First-principles data

PBEsol0 run on SnGe6Si (Amm2) finished: calculated smallest direct gap = 0.770 eV
HSE06 run on Na2LiSb (No. 194) finished: calculated smallest direct gap = 1.291 eV
r²SCAN+D3(BJ) run on 87R-SiC (R3m), +0.75% uniaxial strain along [1-100] finished: calculated smallest direct gap = 3.493 eV; vs observed: unstrained SiC (3C, F-43m): smallest direct gap 6.0 eV (298 K)
PBEsol run on Zr2Pd2InP (No. 122), +2.25% biaxial strain in the (100) plane, other dimensions held finished: calculated smallest direct gap = 0.441 eV
r2SCAN run on CdZnTiSe4 (No. 82) finished: calculated smallest direct gap = 1.812 eV
PBEsol run on BaSeI (No. 71) finished: calculated smallest direct gap = 2.058 eV
DD-r²SCANH run on CaHSCl (No. 186) finished: calculated smallest direct gap = 6.999 eV
PBEsol+D3(BJ) run on RbPbAs (P63mc) finished: calculated smallest direct gap = 0.622 eV
SCAN run on aluminium niobate (No. 119), +2% biaxial strain in the (001) plane finished: calculated smallest direct gap = 2.392 eV
HISS+SOC run on NaNbS2 (P-6m2) finished: calculated smallest direct gap = 1.764 eV
PBEsol run on Sr2BN2Br (R-3m) finished: calculated smallest direct gap = 2.931 eV
revTPSS run on InPS3Se (No. 1) finished: calculated smallest direct gap = 2.451 eV
evGW0@r²SCAN run on Cd6S2SeTe3 (No. 8), -2% biaxial strain in the (001) plane finished: calculated smallest direct gap = 1.230 eV
HSEsol run on Sr2AsI, (11-20) film, about 9 Å thick (on the ordered crystal's own axes), with P for the outermost As finished: calculated smallest direct gap = 1.831 eV
DD-r²SCANH+SOC run on BeZnSeTe (No. 25), -3% biaxial strain in the (010) plane, other dimensions held finished: calculated smallest direct gap = 2.320 eV
DSH run on ordered MgCu2Si0.5Ge0.5S3Se (No. 8), at 10 GPa finished: calculated smallest direct gap = 2.970 eV
GW (G0W0@r²SCAN) run on Si7Ge2Sn5 (No. 160), at 2 GPa finished: calculated smallest direct gap = 0.605 eV
N12-SX run on cubic trisodium antimonide finished: calculated smallest direct gap = 0.912 eV; vs observed: Na3Sb (hexagonal, Na3As type, P63/mmc): band gap 1.1 eV (n-type)
PBEsol run on SrCrO4 (I41/amd) finished: calculated smallest direct gap = 2.383 eV
LDA run on Ge6S5Se (No. 12) (remark: doubtful: the k-points may have missed a band edge, or a crossing of bands) finished: calculated smallest direct gap = 0.461 eV
HSE06+D3 run on magnesium thioindate (No. 166) finished: calculated smallest direct gap = 2.154 eV, shear modulus (Hill average) = 16.41 GPa, Young's modulus (Hill average) = 41.66 GPa, elastic constant C11 = 87.45 GPa, elastic constant C12 = 33.91 GPa, elastic constant C13 = 9.46 GPa
GLLB-SC run on HfOSe (No. 129) finished: calculated smallest direct gap = 1.863 eV
HSE06+D3(BJ) run on W2SnS6 (P3m1) finished: calculated smallest direct gap = 1.767 eV
TASK run on InAl6BN8 (No. 156) finished: calculated smallest direct gap = 2.206 eV